Computed values

Within DFT (r2SCAN), ZnPtRh<sub>2</sub> in C2/m, monoclinic is found to have a formation energy of -0.23 eV per atom. Within HSE06+BSE, WBa<sub>3</sub>O<sub>6</sub> in Fm-3m, cubic (15 GPa) is found to have a binding energy of the lowest direct exciton of 0.619 eV, an energy of the lowest bright exciton of 3.471 eV and a refractive index at 589 nm with excitons of 2.164. Within DFT-PBEsol, SnZn<sub>2</sub>SiN<sub>4</sub> in I-4, tetragonal (+2% isotropic strain within the (001) plane) is found to have an energy relative to the unstrained cell of 5.917 meV/atom and a mean in-plane stress, positive in tension of 3.963 GPa. Ni<sub>6</sub>MnGe in P4/mmm, tetragonal was studied in DFT (r2SCAN), where its shear modulus equals 91.6 GPa, its Young's modulus equals 238 GPa, its Poisson ratio equals 0.30, its density equals 8.95 g/cm³, its hydrostatic bulk modulus equals 197 GPa and its universal anisotropy index equals 0.98. ULa<sub>2</sub>Cs<sub>2</sub>S<sub>6</sub> in C2/m, monoclinic was studied in r2SCAN+rVV10, where its electron density of states mass equals 6.4 m_e, its effective density of conduction states at 300 K equals 4.1e+20 per cm³, its distance to the next conduction band of its spin equals 0.17 eV, its hole mass equals 30 m_e, its hole density of states mass equals 11 m_e and its effective density of valence states at 300 K equals 8.9e+20 per cm³. TaZrMg<sub>2</sub>N<sub>4</sub> in P2/m, monoclinic was studied in DFT (r2SCAN), where its volume equals 10.9 Å³ per atom. Hole-type charge carriers in InMg<sub>2</sub>AgS<sub>4</sub> in I-42m, tetragonal was studied in HSE06 with spin–orbit coupling, where its highest power factor over relaxation time (300 K) equals 25 ×10¹⁰ W/(m K² s), its highest power factor over relaxation time (600 K) equals 50 ×10¹⁰ W/(m K² s) and its highest power factor over relaxation time (900 K) equals 56 ×10¹⁰ W/(m K² s). La6AgSn in I4/mmm was studied in DFT (r2SCAN), where its bulk modulus equals 39 GPa. Within SevenNet-0 (machine-learned potential), VZr<sub>5</sub>C<sub>6</sub> in C2/m, monoclinic is found to have a shear modulus (Hill average) of 139.6 GPa, a Young's modulus (Hill average) of 353.5 GPa, a Poisson's ratio (Hill average) of 0.266, a longitudinal speed of sound in a polycrystal of 8.301 km/s, a transverse speed of sound in a polycrystal of 4.686 km/s and an elastic Debye temperature of 666.8 K. Within PET-OMat-S (machine-learned potential), Zn<sub>4</sub>La<sub>3</sub>Mg in R-3m, rhombohedral is found to have a formation energy of -0.29 eV per atom. Ga<sub>2</sub>Pt<sub>3</sub>Pd<sub>3</sub> in Pmmm, orthorhombic was studied in DFT (r2SCAN), where its elastic constant (C11) equals 255 GPa, its elastic constant (C12) equals 178 GPa, its elastic constant (C13) equals 181 GPa, its elastic constant (C22) equals 261 GPa, its elastic constant (C23) equals 184 GPa and its elastic constant (C33) equals 262 GPa. K<sub>Bi</sub> in beta-BiKS<sub>2</sub> was studied in r2SCAN+rVV10 with HSE06 band edges (remark: further charges may be stable), where its unpaired electrons (charge -1) equals 1 and its unpaired electrons (charge -2) equals 0.00. Within r2SCAN+rVV10, RuAgRb<sub>2</sub>Br<sub>6</sub> in C2/m, monoclinic is found to have an energy above hull of 23 meV/atom, a cohesive energy of 3.09 eV/atom and a density of 4.70 g/cm³. Pt<sub>8</sub>Co<sub>2</sub>Mn in C2/m, monoclinic was studied in DFT (r2SCAN) (remark: metallic, and in good metals electrons carry most of the heat), where its bulk over shear modulus equals 2.74, its longitudinal sound speed equals 4.33 km/s, its transverse sound speed equals 2.15 km/s, its mean sound speed equals 2.41 km/s, its Debye temperature equals 293 K and its minimum lattice thermal conductivity equals 0.80 W/(m K). Mn<sub>2</sub>CaSr<sub>3</sub>O<sub>8</sub> in P4mm, tetragonal was studied in r2SCAN+U and HSE06, where its electronic permittivity equals 4.97, its ionic permittivity equals 17.8, its refractive index equals 2.23, its birefringence equals 0.064, its reflectance below the gap equals 0.145 and its electronic polarisability equals 23.8 Å³ per formula unit. Within DFT (r2SCAN), Al<sub>5</sub>FeHf in P4/mmm, tetragonal (-3.6% (110) biaxial strain, out-of-plane dimension fixed) (remark: doubtful: the average over energy may be far from the value at the Fermi level itself, and can even change the other way) is found to have a density of states within about 0.2 eV of the Fermi level of 0.344 states/eV per atom. Hole-type charge carriers in Sr<sub>6</sub>YAlB<sub>6</sub>O<sub>18</sub> in R-3, rhombohedral was studied in HSE06 with spin–orbit coupling (remark: The holes are so heavy that they may hop rather than move in bands, which the calculation assumes), where its Seebeck coefficient at 600 K (doping 1e+18 per cm³) equals 842 μV/K, its Seebeck coefficient at 600 K (doping 1e+19 per cm³) equals 644 μV/K, its Seebeck coefficient at 600 K (doping 1e+20 per cm³) equals 445 μV/K and its Seebeck coefficient at 600 K (doping 1e+21 per cm³) equals 247 μV/K. Within r2SCAN+U, CrLi<sub>2</sub>NaCl<sub>6</sub> in C2/c, monoclinic is found to have a distance to the next valence band of its spin of 0.19 eV. Within r2SCAN+rVV10 with HSE06 band edges, the orthorhombic Si<sub>2</sub>N<sub>2</sub>O (110)/hexagonal BeO (0001)B heterointerface, coincidence cell 3 is found to have a valence offset (film less substrate) of 2.88 eV and a conduction offset (film less substrate) of -0.0671 eV. NpGaK<sub>2</sub>Cl<sub>6</sub> in R3, rhombohedral was studied in r2SCAN+U, where its electrons per atom (filled shells, Np 5f) equals 4.2, its band centre from the valence band top (filled shells, Np 5f) equals -0.36 eV, its electrons per atom (filled shells, Cl 3p) equals 5.5 and its band centre from the valence band top (filled shells, Cl 3p) equals -3.19 eV. Within DFT (r2SCAN), Ni5Ir3 in P4/mmm is found to have a formation energy of 0.06 eV per atom. C<sub>8</sub>H<sub>12</sub>N<sub>12</sub> in P2<sub>1</sub>/c, monoclinic was studied in r2SCAN+rVV10, where its bulk over shear modulus equals 2.46, its longitudinal sound speed equals 3.87 km/s, its transverse sound speed equals 1.98 km/s, its mean sound speed equals 2.22 km/s, its Debye temperature equals 313 K and its minimum lattice thermal conductivity equals 0.97 W/(m K). Within DFT (r2SCAN), Bi<sub>2</sub>In<sub>5</sub>Mg<sub>12</sub> in C2/m, monoclinic is found to have a volume of 24.4 Å³ per atom. K2ZnSi2O6 in C2221 (at 300 K) was studied in DFT (r2SCAN), where its frequency below which heat is carried in 100 nm grains (50%) equals 75 cm-1 and its frequency below which heat is carried in 100 nm grains (90%) equals 438 cm-1.